{"formula": "TaNbRu₃", "sg": "Cmcm", "xc": "r2SCAN", "mean distance from Nb to its 8 nearest neighbours [Å]": 2.685}